| compound | space group | theory | remark | result |
|---|---|---|---|---|
| Si (silicon) | Ia-3, No. 206 | HSE06 | - | unit cell volume 289.6 Å³; number of atoms in the cell 16 |
| filled skutterudite LaFe4Sb12 | - | SevenNet-0 (machine-learned potential) | - | cell volume (34 atoms) 777.3 Å³ |
| orthorhombic BaSi2 | Pnma | r²SCAN | - | unit cell volume (Z = 8) 707.5 Å³ |
| SrZnGa4 | P6/mmm, No. 191 | HISS | - | unit-cell volume (6 atoms) 124.5 Å³ |
| UNiPt4 | F-43m, No. 216 | rVV10 | - | cell volume 424.5 Å³; number of atoms in the cell 24 |
| Mn6In2B | Fm-3m, No. 225 | r²SCAN | - | cell volume V (36 atoms) 547.6 Å³ |
| Al5N2As3 | Imm2, No. 44 | MACE-MPA-0 (machine-learned potential) | doubtful: it relaxed to a cell whose proportions differ from the given one's by over 8% | volume of the conventional unit cell (20 atoms) 340.4 Å³ |
| Ca2AuO2Br | R-3m, No. 166 | HSE06 | - | cell volume (hexagonal axes, Z = 3) 360.0 Å³; volume per atom 20.00 Å³ |
| zinc blende boron phosphide | - | PBE | - | unit cell volume (Z = 4) 93.97 Å³ |
| Ti2RuFe | P4/mmm, No. 123 | PBE | - | conventional cell volume (Z = 1) 55.13 Å³; volume per atom 13.78 Å³ |
| ScAgGa | Cmcm, No. 63 | r2SCAN+rVV10 | - | volume of the unit cell 218.0 Å³; number of formula units Z 4; volume per atom 18.17 Å³ |
| Rb2CaBrClI2 | Immm, No. 71 | rev-vdW-DF2 | - | volume of the conventional unit cell (Z = 2) 558.2 Å³ |